First-principles data

compound & symmetry & system & method & result \\
\hline
Ba$_6$Sc$_2$W$_3$O$_{18}$ & R-3m & p-type conduction & HSE06 + SOC & highest power factor over relaxation time (300 K) 24 ×10¹⁰ W/(m K² s); highest power factor over relaxation time (600 K) 36 ×10¹⁰ W/(m K² s); highest power factor over relaxation time (900 K) 40 ×10¹⁰ W/(m K² s) \\
Sr3P14 & P21/c & - & DFT-r2SCAN & elastic constant (C11) 51.0 GPa; elastic constant (C12) 17.5 GPa; elastic constant (C13) 15.6 GPa; elastic constant (C22) 47.1 GPa; elastic constant (C23) 16.0 GPa; elastic constant (C33) 32.3 GPa \\